When monoclinic Cs(OF2)(PF6) (No. 11) is calculated with r2SCAN+rVV10, the total magnetic moment per formula unit is 0.00 μB. We ran DFT-PBE on rhombohedral Sr5Cr2C6 (No. 166) (remark: another spin order may be lower) and found that its net magnetic moment is 5.25 μB/formula unit. When orthorhombic CrSnO4 (No. 65) is calculated with optB88-vdW+U, the net magnetic moment is 2.00 μB per formula unit. We ran RPBE on Co2CuAl (P3m1) (remark: another spin order may be lower) and found that its net moment per formula unit is 3.02 μB.